Formula, Symmetry, Functional, Mean interband ε2 from 800 to 2500 nm
Ba2Cu3AuSb4, "P-4m2, no. 115", DFT-r2SCAN, 17
Y3Rh4As4, "Immm, no. 71", DFT-r2SCAN, 24
Ti3Ni3Pd, "P6_3/m, no. 176", DFT-r2SCAN, 37
Ca2NiRhGe4, "Amm2, no. 38", DFT-r2SCAN, 25
cubic barium lead oxide, -, DFT-r2SCAN, 2.0
Ca2AuGe2Si, "Fmmm, no. 69", DFT-r2SCAN, 18
Ru2NbGa, "P4/mmm, no. 123", DFT-r2SCAN, 17
BaCaGa2Si2, "P6_3/mmc, no. 194", DFT-r2SCAN, 13
Nb2Co2Pt, "P4/mbm, no. 127", DFT-r2SCAN, 40
Ru2MoGa, "P4/mmm, no. 123", DFT-r2SCAN, 21
Y2AgO2, "I4/mmm, no. 139", DFT-r2SCAN, 5.4
Mo3RuBe8, "P3m1, no. 156", DFT-r2SCAN, 49
VCrCoIr, "Pmmm, no. 47", DFT-r2SCAN, 50
SrGa2Ge2, Pnma, DFT-r2SCAN, 10
ZrTaCu2Ge4, "P4mm, no. 99", DFT-r2SCAN, 31
Sr2AlGe3, "Fmmm, no. 69", DFT-r2SCAN, 24
Y3AlC3, "Pmma, no. 51", r2SCAN+rVV10, 18
LaPdAuGe2, P4/nmm, DFT-r2SCAN, 25
ScTaRu2, "P4/mmm, no. 123", DFT-r2SCAN, 25
ZrTiPd4, "Cmcm, no. 63", DFT-r2SCAN, 34
Ag2Au9Zn4, "P-3m1, no. 164", DFT-r2SCAN, 34
V2Mn, "I4/mmm, no. 139", DFT-r2SCAN, 37
BaMgAl2Sn, Imm2, DFT-r2SCAN, 25
Ta3GaC, Cmcm, DFT-r2SCAN, 34
VMo2Al, "Ama2, no. 40", DFT-r2SCAN, 59
YNi2P2, "I4/mmm, no. 139", DFT-r2SCAN, 27
LaIrSi2, "R-3m, no. 166", DFT-r2SCAN, 32
La2AuGa3, "Fmmm, no. 69", DFT-r2SCAN, 31
YAgZnAl, F-43m, DFT-r2SCAN, 7.9
CaRh4Ge6, "I-42m, no. 121", DFT-r2SCAN, 16
Ti5Ta5Ge6, "Amm2, no. 38", DFT-r2SCAN, 34